{"compound": "Ta2Be3Zn", "space_group": "P6_3/mmc", "system": "(11-21)-oriented surface", "method": "r²SCAN+rVV10", "surface energy [J/m²]": 3.07}
{"compound": "LaCoO3 (lanthanum cobaltate)", "space_group": "P-1", "measured": "LaCoO3 (perovskite, R-3c): density = 7.3 g/cm³ (from unit-cell volume)", "method": "r²SCAN+U", "density [g/cm³]": 7.11, "energy above competing phases [meV/atom]": -29}
{"compound": "Al–Y–O–N glass (22.8 at.% Al, 21.9 at.% Y, 31.5 at.% O and 23.8 at.% N)", "method": "r²SCAN with HSE06's shift", "remark": "a learned potential made the glass", "theoretical Tauc gap [eV]": 3.768, "refractive index at 633 nm": 2.091}
{"compound": "VMoAu", "space_group": "C2/m", "method": "r²SCAN", "mean Bader basin volume (V) [Å³]": 11.9, "mean Bader basin volume (Mo) [Å³]": 16.7, "mean Bader basin volume (Au) [Å³]": 18.6}
{"compound": "B6NP5", "space_group": "Pmm2", "system": "+3% equibiaxial strain in (001), other strain components zero", "method": "r²SCAN", "mean electron effective mass [electron masses]": 0.37}
{"compound": "NaLiZnSeS", "space_group": "Cm", "method": "PET-OMAD-S+D3(BJ) (machine-learned potential)", "bulk modulus [GPa]": 44}
{"compound": "Ni3Cu3Al2", "space_group": "Pmmm", "method": "r²SCAN", "resistivity times mean free path along worst axis [×10⁻¹⁶ Ω m²]": 19.9}
{"compound": "arsenopyrite-type RuSbTe", "system": "neutral V_Te, tellurium-rich environment", "method": "r²SCAN", "change of net moment [μB]": 0.0}
{"compound": "Zr2Mo3N5", "space_group": "P-6m2", "method": "PET-MAD-S 1.6 (machine-learned potential)", "lowest optical phonon at the zone centre (negative if imaginary) [cm⁻¹]": 78.77}
{"compound": "C10H4F2O2S", "space_group": "Pnma", "method": "HSE06+D3", "theoretical band gap [eV]": 4.52}
{"compound": "Y5Au2Sb", "space_group": "I4/mcm", "method": "r²SCAN", "field gradient Vzz (Sb) [×10²¹ V/m²]": -5.23, "field gradient's asymmetry (Sb)": 0.00, "quadrupole coupling size (Sb) [MHz]": 68.7, "highest NQR line (Sb) [MHz]": 20.6}
{"compound": "BiMnCr2O8", "space_group": "Cmmm", "method": "r²SCAN+U", "interband ε2 (0.5 eV)": 10, "interband ε2 (0.75 eV)": 4.7, "interband ε2 (1 eV)": 2.8, "interband ε2 (1.25 eV)": 1.7, "interband ε2 (1.5 eV)": 1.4, "interband ε2 (2 eV)": 3.1}
{"compound": "C3H9Cl3MnN2O2", "space_group": "Pca2_1", "method": "r²SCAN+U+rVV10", "energy above hull [meV/atom]": 128, "density [g/cm³]": 1.86}
{"compound": "C12H7N3OS", "space_group": "Cc", "method": "r²SCAN+rVV10", "distance to the next valence band [eV]": 0.07}
{"compound": "baddeleyite-type hafnium(IV) oxide", "system": "nearest-neighbor Si_Hf–In_Hf pair", "method": "HSE", "remark": "some electrons of In_Hf–Si_Hf(-3) may be the host's own", "net spin moment (charge -3) [μB]": 0}
{"compound": "YbPtGe", "space_group": "Pnma", "system": "(010) surface, 8.7 Å film", "method": "MACE-MPA-0 (machine-learned potential)", "surface energy [J/m²]": 1.04}
{"compound": "AlInGa2N2As2", "space_group": "Pm", "system": "+4.5% equibiaxial strain in (001), other strain components zero", "method": "PET-OMat-S (machine-learned potential)", "lowest optical phonon at the zone centre (negative if imaginary) [cm⁻¹]": 77.24}
{"compound": "HfZrRhCu", "space_group": "Amm2", "method": "r²SCAN", "absorption of a small sphere in water (400 to 700 nm) [μm²/μm³]": 16, "absorption of a small sphere in water (700 to 1350 nm) [μm²/μm³]": 4.7}
{"compound": "Mg3Se2S", "space_group": "Cc", "system": "p-type transport", "method": "r²SCAN + SOC", "highest power factor over relaxation time (300 K) [×10¹⁰ W/(m K² s)]": 13, "highest power factor over relaxation time (600 K) [×10¹⁰ W/(m K² s)]": 25, "highest power factor over relaxation time (900 K) [×10¹⁰ W/(m K² s)]": 32}
{"compound": "Fm-3m Li2Te(111) on Fm-3m K2Se(111)", "method": "r²SCAN+rVV10", "work of separation [J/m²]": 0.38, "shortest distance across [Å]": 2.49, "interface dipole [eV]": 1.59}
{"compound": "BeCdSi2As4", "space_group": "I-4", "system": "-2.25% uniaxial strain along [001]", "method": "GGA-PBEsol", "lowest optical phonon at the zone centre (negative if imaginary) [cm⁻¹]": 69.35}
{"compound": "Cs2SiP2", "space_group": "Ibam", "method": "r²SCAN+rVV10", "field gradient Vzz (Cs) [×10²¹ V/m²]": -6.81, "field gradient's asymmetry (Cs)": 0.64, "quadrupole coupling size (Cs) [MHz]": 0.564, "highest NQR line (Cs) [MHz]": 0.116, "field gradient Vzz (Si) [×10²¹ V/m²]": -0.59, "field gradient's asymmetry (Si)": 0.58}
{"compound": "Pd2ZrO6", "space_group": "P-31m", "system": "at 600 K", "method": "r²SCAN", "frequency below which heat is carried (50%) [cm-1]": 95, "frequency below which heat is carried (90%) [cm-1]": 219}
{"compound": "CsHIF7", "space_group": "P-1", "system": "neutral V_H, hydrogen-rich environment", "method": "r²SCAN", "unrelaxed formation energy [eV]": 3.91, "change of net moment [μB]": 1}